crystal & symmetry & method & magnetic moment per atom [μB per atom] \\
\hline
Fe4Ni3 & P-1 & r²SCAN & 1.91 \\